MnSe4Tb2 in Fd-3m / r²SCAN (remark: 4f moments left out) / net moment per formula unit 0.00 μB